TlScGeBr₆ [P312, No. 149] was studied in GLLB-SC (remark: doubtful), where its mean electron mass equals 3.31 m_e.
MnSO₄ [Pmn2₁, No. 31] was studied in r2SCAN+U, where its mean electron mass equals 0.56 m_e.
FrBiSe₂O₈ [R3̄, No. 148] was studied in r2SCAN meta-GGA, where its mean electron mass equals 0.68 m_e.
Within DFT-LDA, C₂₀H₂₀S₂ [P1̄, No. 2] (at 2 GPa) (remark: doubtful) is found to have a mean electron mass of 2.55 m_e.
Within r2SCAN meta-GGA, Na3AsO3S [R3c] is found to have a mean electron mass of 0.44 m_e.
Ag2ScInBr6 [R3] was studied in optPBE-vdW (remark: doubtful), where its mean electron mass equals 1.37 m_e.
Within DFT (PBEsol), Ba₃STe₂ [P3̄m1, No. 164] is found to have a mean electron mass of 0.38 m_e.
Se₂S [P2₁, No. 4] was studied in DFT-LDA, where its mean electron mass equals 0.42 m_e.
ternary skutterudite Rh2Ge3S3 [R-3] was studied in r2SCAN meta-GGA, where its mean electron mass equals 1.40 m_e.
Within vdW-DF-cx, CsLiMgO2 [C2/m] is found to have a mean electron mass of 0.38 m_e.
Within r2SCAN+rVV10, Li₂CsP [Pmmn, No. 59] is found to have a mean electron mass of 0.35 m_e.
BaF3 [P21/m] was studied in r2SCAN meta-GGA, where its mean electron mass equals 4.40 m_e.
FeMnK₂Cl₆ [I4/m, No. 87] was studied in r2SCAN+U, where its mean electron mass equals 1.30 m_e.
Within r2SCAN meta-GGA, Ag₆SeSF₂ [P1, No. 1] is found to have a mean electron mass of 0.42 m_e.
Within r2SCAN+U, ZnNi3O7 [R-3] is found to have a mean electron mass of 1.90 m_e.
o-SiP was studied in r2SCAN+rVV10, where its mean electron mass equals 0.52 m_e.
Within r2SCAN+rVV10, C₁₂H₁₈CdN₂O₆ [C2/c, No. 15] is found to have a mean electron mass of 7.60 m_e.
Within r2SCAN+rVV10, CdRb₂AsH [P2₁/m, No. 11] is found to have a mean electron mass of 0.36 m_e.
Within DFT (PBEsol), AuCs₂As [Cmcm, No. 63] is found to have a mean electron mass of 0.38 m_e.
Within OFR2, Mg₂Si₂PAs₃ [C2, No. 5] is found to have a mean electron mass of 0.35 m_e.
RbKH₂F₄ [I422, No. 97] was studied in DFT (PBEsol), where its mean electron mass equals 0.54 m_e.
In₂Se₅ [Cc, No. 9] was studied in r2SCAN+rVV10, where its mean electron mass equals 0.35 m_e.
Within r2SCAN+U, Sn₂CeRbBr₈ [P1̄, No. 2] is found to have a mean electron mass of 26.00 m_e.
Within r2SCAN+rVV10, C₁₂H₁₆O₂ [P2₁/c, No. 14] is found to have a mean electron mass of 6.80 m_e.
Within rMGGAC, CaMgPH [P4/nmm] (remark: doubtful) is found to have a mean electron mass of 0.40 m_e.
Within HSE03, Ag₂CuC₃N₃S₃ [Cm, No. 8] is found to have a mean electron mass of 0.56 m_e.
Within r2SCAN+rVV10, UMg₂Na₃Te₆ [C2/m, No. 12] is found to have a mean electron mass of 4.70 m_e.
Within r2SCAN+rVV10, Cu₂KBr₂Cl [Cmcm, No. 63] is found to have a mean electron mass of 0.37 m_e.
Within r2SCAN meta-GGA, Ta₂SrBa₃O₉ [P6₃/mmc, No. 194] is found to have a mean electron mass of 1.60 m_e.
KTaAs₂O₈ [C2/m, No. 12] was studied in r2SCAN meta-GGA, where its mean electron mass equals 1.10 m_e.
Fr₃At₂IBr₃Cl₃ [Cm, No. 8] was studied in r2SCAN meta-GGA, where its mean electron mass equals 0.86 m_e.
GeS2 [P42/nmc] (at 4 GPa) was studied in r2SCAN+D3(BJ), where its mean electron mass equals 0.24 m_e.